Computed values

As1 Pd5 Sc1 in No. 123 was studied in PBEsol, where its conventional cell volume equals 109.6 Å³, its number of atoms in the cell equals 7 and its volume per atom equals 15.65 Å³.
C6H4ClN3 in No. 2 was studied in rVV10, where its conventional cell volume (Z = 2) equals 291.3 Å³ and its volume per atom equals 10.40 Å³.
O3 Sr1 Ta1 in No. 62 was studied in r²SCAN, where its conventional cell volume (Z = 4) equals 261.0 Å³ and its volume per atom equals 13.05 Å³.
Ga1 Hf3 in No. 194 was studied in r²SCAN, where its conventional cell volume equals 159.2 Å³, its number of atoms in the cell equals 8 and its volume per atom equals 19.90 Å³.
C5 Cl3 Mn1 O5 Sn1 in No. 14 was studied in r²SCAN+rVV10, where its conventional cell volume (120 atoms) equals 2258 Å³ and its volume per atom equals 18.81 Å³.
Within LDA, In1 Pu2 Rh2 in No. 127 is found to have a conventional cell volume (10 atoms) of 195.2 Å³.
Within r²SCAN, ScBi2O4Br in P4/mmm is found to have a conventional cell volume of 131.7 Å³ and a number of formula units Z of 1.
Mg3Au2Ag2 in R-3m was studied in PET-MAD-S 1.6 (machine-learned potential), where its conventional cell volume (hexagonal axes) equals 371.8 Å³ and its number of formula units Z equals 3.